According to r²SCAN, monoclinic K3Sn(HF2)F6 (C2/c, no. 15) has an electron band mass of 0.82 mₑ.
According to r²SCAN, tetragonal BaLaAu2 (P4/mmm, no. 123) has a magnitude of e²qQ/h at the La site of 29.7 MHz and a highest zero-field quadrupole resonance frequency of the La nuclei of 6.36 MHz.
According to r²SCAN, the (0001) surface of RbK2TbV2O8 (P-3m1) (remark: 4f levels left out) has a surface ionization potential (IP) of 6.18 eV.
At the r²SCAN level, orthorhombic Y6Ru5Cu (Immm, no. 71) shows a σ_abs/V for a small spherical nanoparticle in water at λ = 400–700 nm of 20 μm²/μm³ and a σ_abs/V for a small spherical nanoparticle in water at λ = 700–1350 nm of 6.0 μm²/μm³.
According to r2SCAN with HSE06 band edges, a Cl atom occupying an O lattice site in triclinic Y3BiO7 (P-1, no. 2) (2i site, fractional coordinates 0.07, 0.65, 0.62, in equilibrium with the competing phases the host would decompose into) (remark: further charges may be stable) has a formation energy (EF = Eg/2) of 2.46 eV.
According to r²SCAN, tetragonal FrLiHgS2 (I-4m2, no. 119) has a cell volume per atom of 26.8 Å^3/atom.
At the r²SCAN level, tetragonal Ca5In3 (I4/mcm, no. 140) shows a net magnetization of 0.01 μB per atom.
At the r2SCAN+rVV10 level, monoclinic TiSeS (P2/m, no. 10) shows an electric field gradient Vzz at Se of -2.80 ×10²¹ V/m², a η of the EFG at Se of 0.87, an electric field gradient Vzz at S of -1.63 ×10²¹ V/m², a η of the EFG at S of 0.04, a magnitude of e²qQ/h at the S site of 2.74 MHz and a highest zero-field quadrupole resonance frequency of the S nuclei of 1.37 MHz.